DFT results

Compound & Symmetry & Case & Functional & Remark & Result \\
\hline
AlN & Fm-3m & Ti$_\text{Al}$ center & r2SCAN with HSE06 band edges & - & zero-phonon line for electron capture in charge state +1 3.20 eV; lattice relaxation energy for electron capture by the +1 charge state 0.72 eV; average phonon energy for electron capture in charge state +1 100 meV; lower bound on the Huang–Rhys factor S for electron capture in charge state +1 7.2; classical electron capture barrier for charge state +1 2.12 eV; emission peak energy for radiative electron capture in charge state +1 2.48 eV \\
tetragonal perovskite TiPbO$_3$ & - & Pb$_\text{i}$ center & r2SCAN with HSE06 band edges & further charges may be stable & zero-phonon line for electron capture in charge state +3 1.93 eV; lattice relaxation energy for electron capture by the +3 charge state 0.59 eV; emission peak energy for radiative electron capture in charge state +3 1.34 eV; photoluminescence linewidth at 300 K for recombination of a conduction-band electron with the defect in charge state +3 0.50 eV \\
hexagonal perovskite Ta$_4$Ba$_5$O$_{15}$ & - & O$_\text{i}$ center & r2SCAN with HSE06 band edges & - & zero-phonon line for electron capture in charge state +1 3.38 eV; lattice relaxation energy for electron capture by the +1 charge state 1.49 eV; average phonon energy for electron capture in charge state +1 57 meV; lower bound on the Huang–Rhys factor S for electron capture in charge state +1 26.2; classical electron capture barrier for charge state +1 0.59 eV; emission peak energy for radiative electron capture in charge state +1 1.88 eV \\
Al$_2$ZnO$_4$ spinel & - & Mn$_\text{Zn}$ center & r2SCAN with HSE06 band edges & - & zero-phonon line for electron capture in charge state +1 4.01 eV; lattice relaxation energy for electron capture by the +1 charge state 1.27 eV; average phonon energy for electron capture in charge state +1 85 meV; lower bound on the Huang–Rhys factor S for electron capture in charge state +1 15.0; classical electron capture barrier for charge state +1 1.47 eV; emission peak energy for radiative electron capture in charge state +1 2.73 eV \\
beta-LiAsSe$_2$ & - & Va$_\text{Li}$ center & r2SCAN with HSE06 band edges & further charges may be stable & zero-phonon line for electron capture in charge state 0 0.93 eV; lattice relaxation energy for electron capture by the 0 charge state 0.50 eV; average phonon energy for electron capture in charge state 0 21 meV; lower bound on the Huang–Rhys factor S for electron capture in charge state 0 24.0; classical electron capture barrier for charge state 0 0.09 eV; emission peak energy for radiative electron capture in charge state 0 0.42 eV \\
NbInSr$_2$O$_6$ & P2$_1$/c & Cr$_\text{Nb}$ center & r2SCAN with HSE06 band edges & further charges may be stable & no-phonon line energy for hole trapping by the defect in charge state -2 2.97 eV; lattice relaxation energy for hole capture by the -2 charge state 0.91 eV; ⟨ħω⟩ (h⁺ capture, initial q = -2) 73 meV; lower bound on the Huang–Rhys factor S for hole capture in charge state -2 12.6; classical activation barrier to radiationless hole capture at a centre of charge -2 1.15 eV; peak photon energy emitted if hole capture by the -2 charge state is radiative 2.05 eV \\
Cd$_2$K$_3$SbO$_6$ & C2/m & K$_\text{Cd}$ center & r2SCAN with HSE06 band edges & further charges may be stable & zero-phonon line for electron capture in charge state 0 2.42 eV; lattice relaxation energy for electron capture by the 0 charge state 0.93 eV; average phonon energy for electron capture in charge state 0 49 meV; lower bound on the Huang–Rhys factor S for electron capture in charge state 0 19.0; classical electron capture barrier for charge state 0 0.60 eV; emission peak energy for radiative electron capture in charge state 0 1.49 eV \\
W$_2$LaRbO$_8$ & C2/m & substitutional vanadium impurity at the tungsten site, site 4i at 0.3 0 0.07 & r2SCAN with HSE06 band edges & - & zero-phonon line for electron capture in charge state 0 4.05 eV; lattice relaxation energy for electron capture by the 0 charge state 0.91 eV; average phonon energy for electron capture in charge state 0 61 meV; lower bound on the Huang–Rhys factor S for electron capture in charge state 0 14.9; classical electron capture barrier for charge state 0 2.72 eV; emission peak energy for radiative electron capture in charge state 0 3.15 eV \\
InSiO$_3$ & P-31m & Va$_\text{Si}$ center & r2SCAN with HSE06 band edges & further charges may be stable & no-phonon line energy for hole trapping by the defect in charge state -3 2.25 eV; lattice relaxation energy for hole capture by the -3 charge state 0.48 eV; ⟨ħω⟩ (h⁺ capture, initial q = -3) 54 meV; lower bound on the Huang–Rhys factor S for hole capture in charge state -3 8.8; classical activation barrier to radiationless hole capture at a centre of charge -3 1.64 eV; peak photon energy emitted if hole capture by the -3 charge state is radiative 1.77 eV \\
Dy2O3 & Ia-3 & Dy vacancy, site 8a at 0 0 0 & r2SCAN with HSE06 band edges & - & zero-phonon line for electron capture in charge state -2 3.55 eV; lattice relaxation energy for electron capture by the -2 charge state 1.14 eV; average phonon energy for electron capture in charge state -2 45 meV; lower bound on the Huang–Rhys factor S for electron capture in charge state -2 25.1; classical electron capture barrier for charge state -2 1.28 eV; emission peak energy for radiative electron capture in charge state -2 2.41 eV \\
trigonal ordered Ba$_{0.5}$Ca$_{0.5}$CO$_3$ & P321, #150 & substitutional K on the Ba site & r2SCAN with HSE06 band edges & further charges may be stable & zero-phonon line for electron capture in charge state 0 4.53 eV; lattice relaxation energy for electron capture by the 0 charge state 1.12 eV; average phonon energy for electron capture in charge state 0 71 meV; lower bound on the Huang–Rhys factor S for electron capture in charge state 0 15.8; classical electron capture barrier for charge state 0 2.58 eV; emission peak energy for radiative electron capture in charge state 0 3.41 eV \\
C$_{20}$H$_4$F$_{10}$O$_6$ & P2$_1$/c & Va$_\text{H}$ center, site 4e at 0.15 0.67 0.42 & r2SCAN+rVV10 with HSE06 band edges & - & no-phonon line energy for hole trapping by the defect in charge state -1 3.83 eV; lattice relaxation energy for hole capture by the -1 charge state 0.37 eV; ⟨ħω⟩ (h⁺ capture, initial q = -1) 120 meV; classical activation barrier to radiationless hole capture at a centre of charge -1 7.96 eV; peak photon energy emitted if hole capture by the -1 charge state is radiative 3.46 eV; full width at half maximum of the emission band at 300 K for hole capture at charge -1 0.50 eV \\